Sc₂Sn (P6₃/mmc, #194)
functional: SevenNet-l3i5 (machine-learned potential)
cell volume V (6 atoms): 137.3 Å³

Au₂AsPO₈ (C2, #5)
functional: WC
remark: doubtful: it relaxed to a cell whose proportions differ from the given one's by over 8%
cell volume V (Z = 2): 368.7 Å³

BaAu₃In (I4mm, #107)
functional: rev-vdW-DF2
cell volume V (Z = 2): 256.1 Å³

AuPd (P3m1)
functional: HSEsol+SOC
cell volume V: 62.62 Å³
number of atoms in the cell: 4

Hf₃Sb₂N₂ (R-3m, #166)
functional: r2SCAN
cell volume V (hexagonal axes): 379.9 Å³
number of atoms in the cell: 21

MgAl₂Te₂Se₂ (R-3m, #166)
functional: HSE06+D3
cell volume V (hexagonal axes, 21 atoms): 552.3 Å³

BaMn₃As₃ (P6₃/m, #176)
functional: PET-OMat-S (machine-learned potential)
cell volume V (14 atoms): 281.4 Å³
volume per atom: 20.10 Å³

La₂BiAlO₆ (R-3, #148)
functional: SevenNet-l3i5 (machine-learned potential)
cell volume V (hexagonal axes, 30 atoms): 423.2 Å³